Calculated properties

[r²SCAN] CsLaCdS3 (Cmcm), (130) surface: surface energy σ = 0.35 J m-2
[r²SCAN] V₈Ga (31̄2̄1) (R3̄): surface energy σ = 2.45 J m-2
[PBEsol+SOC] Co₂Pt₂Ni₃ (100) (C2/m), film thickness 4.0 Å: surface energy σ = 2.62 J m-2
[r²SCAN] CdSO₄ (110) (Cmcm), a half-occupied layer of Cd termination above O: surface energy σ = 0.72 J m-2
[r²SCAN] ordered Mg₀.₇₅Zn₀.₂₅S (120) (Pmn2₁): surface energy σ = 0.58 J m-2
[r²SCAN] Cu₂ZnGeTe₃S (010) (Cm): surface energy σ = 0.41 J m-2
[r²SCAN] AlZr₄N₃ (101̄0) (P6₃/mmc): surface energy σ = 1.78 J m-2
[r2SCAN+rVV10] Au₃Al(NO₂)₄(NO₃)₁₆ (010) (P1̄): surface energy σ = 0.25 J m-2